| Compound | Symmetry | Functional | Remark | Result |
|---|---|---|---|---|
| InSbO4 (indium antimonate) | I4_1md | r²SCAN | - | unit cell volume 294.5 Å³; number of formula units Z 4 |
| AlAs4GaIn2 | Pm | GGA-PBE | - | unit cell volume 212.6 Å³; number of formula units Z 1; volume per atom 26.57 Å³ |
| PtRu5 | P-62m | r²SCAN+SOC | - | unit cell volume (Z = 1) 82.57 Å³; volume per atom 13.76 Å³ |
| BiNbO4 | Pnna | revPBE+D3 | - | unit cell volume 335.0 Å³; number of atoms in the cell 24; volume per atom 13.96 Å³ |
| MoTaW2 | Pmmm | SevenNet-0 (machine-learned potential) | - | unit cell volume 66.10 Å³; number of formula units Z 1; volume per atom 16.52 Å³ |
| Pt | Fm-3m | r²SCAN | - | unit cell volume (4 atoms) 61.19 Å³ |
| Ge9Ta | Cmcm | r²SCAN | - | unit cell volume 3512 Å³; number of atoms in the cell 160 |
| MgS2 | Pnnm | r²SCAN+D3(BJ)-ATM | - | unit cell volume 114.9 Å³; number of formula units Z 2; volume per atom 19.15 Å³ |
| CuSr | R-3m | GGA-PBEsol | - | unit cell volume (hexagonal axes) 359.1 Å³; number of formula units Z 6 |
| AlBeCuSe3 | Cm | GGA-PBEsol | - | unit cell volume (Z = 2) 237.7 Å³ |
| Ge2N4Si | P2_1/m | r²SCAN | - | unit cell volume (Z = 2) 163.2 Å³; volume per atom 11.66 Å³ |
| CaS2 (calcium disulphide) | Immm | SevenNet-l3i5 (machine-learned potential) | - | unit cell volume (6 atoms) 140.6 Å³ |
| CsPbLaO3 | P21/m | r²SCAN+rVV10 | - | unit cell volume (12 atoms) 250.7 Å³ |
| F6IrK2Li | Fm-3m | r²SCAN | - | unit cell volume (40 atoms) 524.0 Å³ |
| As2Au4CsRb | F222 | r²SCAN+rVV10 | - | unit cell volume 1068 Å³; number of formula units Z 4 |
| Ca3Ag2Sn | P4/mmm | rMS-RPBEl | - | unit cell volume (Z = 1) 163.3 Å³ |
| CsP | P212121 | r²SCAN+rVV10 | - | unit cell volume (16 atoms) 544.6 Å³ |
| CNi2Ta4 | Fd-3m | r²SCAN | - | unit cell volume 1567 Å³; number of atoms in the cell 112 |
| TlSe-type In0.5Ga0.5Te | - | MS-PBEl | - | unit cell volume (16 atoms) 491.6 Å³ |
| Co2MnMo | P4/mmm | AM05 | - | unit cell volume (4 atoms) 45.00 Å³ |
| 2H-tungsten(IV) telluride | - | r²SCAN+rVV10 | - | unit cell volume (6 atoms) 155.0 Å³ |
| SiGe | P63/mmc | r²SCAN | - | unit cell volume (4 atoms) 71.28 Å³ |
| BaO (baria) | P4/nmm | r²SCAN+rVV10 | doubtful: two programs disagree under rev-vdW-DF2 | unit cell volume 78.99 Å³; number of atoms in the cell 4 |
| FeO (iron monoxide) | R-3m | r²SCANh | - | unit cell volume (hexagonal axes, Z = 3) 59.40 Å³ |